Q: What does SevenNet-0 (machine-learned potential) give for InAlS₃ (space group R-3, #148)?
A: The cell volume V (hexagonal axes, Z = 6) is 602.7 Å³.

Q: What does PET-OMAD-S (machine-learned potential) give for ScInN₂ (space group C2/m, #12)?
A: The cell volume V (32 atoms) is 380.6 Å³ and the volume per atom is 11.90 Å³.

Q: What does PET-OMat-S (machine-learned potential) give for CuHf (space group Pm-3m, #221)?
A: The cell volume V is 33.81 Å³ and the number of formula units Z is 1.

Q: What does DFT (PBEsol) give for Fe₆Co (space group R-3m, #166)?
A: The cell volume V (hexagonal axes) is 230.1 Å³ and the number of formula units Z is 3.

Task: estimate the r2SCAN+rVV10 result for BaNb2WSe6 (space group P-62m).
Answer: cell volume V 255.4 Å³ and number of formula units Z 1

Q: What does LAK give for Mg₂SeTe (space group R3m, #160)?
A: The cell volume V (hexagonal axes) is 365.2 Å³ and the number of formula units Z is 3.

Q: What does PET-MAD-S 1.6 (machine-learned potential) give for Pd₆Ge₂Si (space group P-6, #174)?
A: The cell volume V is 133.2 Å³ and the number of atoms in the cell is 9.

Task: estimate the DFT (PBE) result for Ta₂NbWSe₈ (space group P2/m, #10).
Answer: cell volume V (Z = 1) 262.6 Å³

Q: What does DFT (r2SCAN) give for MnPtCo₂Ni₄B₈ (space group Cm, #8)?
A: The cell volume V is 262.4 Å³ and the number of atoms in the cell is 32.

Task: estimate the hybrid DFT (HSE06) result for Fe₁₁O₁₂ (space group P-1, #2).
Answer: cell volume V 233.5 Å³ and number of formula units Z 1

Task: estimate the r2SCAN+rVV10 result for Sb4Te5S (space group Cm).
Answer: cell volume V (20 atoms) 631.4 Å³ and volume per atom 31.57 Å³

Q: What does DFT (PBE) give for Cd₃Pb₂Se₄Te (space group Cm, #8)?
A: The cell volume V (Z = 2) is 692.4 Å³ and the volume per atom is 34.62 Å³.

Q: What does DFT (r2SCAN) give for RhAuZn₂ (space group P4/mmm, #123)?
A: The cell volume V (Z = 1) is 57.52 Å³ and the volume per atom is 14.38 Å³.

Q: What does r2SCAN+D3(BJ) give for BaAlSnH (space group P3m1, #156)?
A: The cell volume V (4 atoms) is 96.70 Å³.

Q: What does DFT (r2SCAN) give for Hg₂TeS (space group P4/mmm, #123)?
A: The cell volume V is 99.86 Å³, the number of formula units Z is 1 and the volume per atom is 24.96 Å³.

Task: estimate the r2SCAN+U result for double perovskite La₂MgMnO₆.
Answer: cell volume V (Z = 2) 234.0 Å³ and volume per atom 11.70 Å³

Task: estimate the GFN1-xTB (tight binding) result for Pb₃ZnTe₄ (space group C2/m, #12).
Answer: cell volume V 460.6 Å³ and number of formula units Z 2

Task: estimate the DFT (PBEsol) result for MnAuLi (space group I4mm, #107).
Answer: cell volume V 89.14 Å³ and number of formula units Z 2

Q: What does DFT (r2SCAN) give for Fr₂TaPo₃O₁₂ (space group R-3m, #166)?
A: The cell volume V (hexagonal axes) is 939.6 Å³ and the number of formula units Z is 3.

Q: What does r2SCAN+rVV10 give for Co₂NbTe₆ (space group P-3m1, #164)?
A: The cell volume V (72 atoms) is 1739 Å³ and the volume per atom is 24.15 Å³.

Task: estimate the PET-OMAD-S (machine-learned potential) result for GeC₅Si₂ (space group Cm, #8).
Answer: cell volume V 151.3 Å³ and number of atoms in the cell 16

Task: estimate the rev-vdW-DF2 result for ZrSeS2 (space group Pm).
Answer: cell volume V (8 atoms) 177.3 Å³

Q: What does DFT (r2SCAN) give for Rh₈Hg₃Zn₂Sn₃ (space group Pm-3m, #221)?
A: The cell volume V is 254.1 Å³, the number of atoms in the cell is 16 and the volume per atom is 15.88 Å³.

Task: estimate the DFT (r2SCAN) result for Cu₈Ga (space group I4/mmm, #139).
Answer: cell volume V 212.3 Å³, number of formula units Z 2 and volume per atom 11.79 Å³